Calculated properties

According to r²SCAN, YMg3AsP2 in P6_3mc has a unit cell volume of 318.1 Å³, a number of atoms in the cell of 14 and a volume per atom of 22.72 Å³.
At the PET-OMat-S (machine-learned potential) level, MnFe2Pt2Ni5 in P4mm shows a unit cell volume (10 atoms) of 123.4 Å³ and a volume per atom of 12.34 Å³.
At the PET-MAD-S 1.6 (machine-learned potential) level, NbRu2Zn intermetallic in P4/mmm shows a unit cell volume (Z = 1) of 58.50 Å³.
According to r2SCAN+rVV10, Na2LiHgBr5 (sodium lithium mercury bromide) in Cmc2_1 has a unit cell volume of 958.0 Å³ and a number of atoms in the cell of 36.
According to r2SCAN+D3(BJ), Ti4C3 (titanium carbide) in I4/mmm has a unit cell volume of 158.6 Å³ and a number of formula units Z of 2.
At the rigid-ion Morse (force field) level, NiAl2O4 spinel shows a unit cell volume of 524.5 Å³ and a number of atoms in the cell of 56.
According to r²SCAN, La2Ru2Rh3B4 (lanthanum ruthenium rhodium boride) in Fmmm has a unit cell volume (Z = 4) of 627.0 Å³.
At the r²SCAN level, PuBO3 in R-3c shows a unit cell volume (hexagonal axes, 30 atoms) of 397.2 Å³.
At the rVV10 level, Ni2ZnGe (nickel zinc germanide) in P4/mmm shows a unit cell volume of 50.46 Å³ and a number of formula units Z of 1.
According to r²SCAN, MgVN2 (magnesium vanadium nitride) in P2/c has a unit cell volume of 75.12 Å³, a number of formula units Z of 2 and a volume per atom of 9.390 Å³.
At the PET-MAD-S 1.6 (machine-learned potential) level, Ti3MoN2 (titanium molybdenum nitride) in Imm2 shows a unit cell volume (Z = 2) of 147.4 Å³ and a volume per atom of 12.28 Å³.
According to r²SCAN, BaNi2Ga5 in Immm has a unit cell volume of 290.5 Å³, a number of formula units Z of 2 and a volume per atom of 18.16 Å³.
At the BEEF-vdW level, Sr3Ca3RhPd2 intermetallic in P-62m shows a unit cell volume of 269.3 Å³, a number of atoms in the cell of 9 and a volume per atom of 29.92 Å³.
According to HSE06, MoCdInF6 (molybdenum cadmium indium fluoride) in P312 has a unit cell volume of 171.1 Å³ and a number of atoms in the cell of 9.
At the r²SCAN level, ordered KMgP0.5Sb0.5 in P4mm shows a unit cell volume of 170.2 Å³ and a number of atoms in the cell of 6.
At the GGA-PBEsol level, FeNiB in Ima2 shows a unit cell volume of 103.5 Å³ and a number of formula units Z of 4.